Formula & Symmetry & Method & V_zz(Rb) [×10²¹ V/m²] & Rubidium electric field gradient (EFG) asymmetry parameter & Magnitude of C_Q(Rb) [MHz] & Highest NQR transition frequency for Rb [MHz] & V_zz(Ag) [×10²¹ V/m²] & Silver electric field gradient (EFG) asymmetry parameter \\
\hline
Rb2AgSb & Cmcm & r2SCAN+rVV10 & -2.33 & 0.33 & 7.53 & 3.83 & -19.0 & 0.07 \\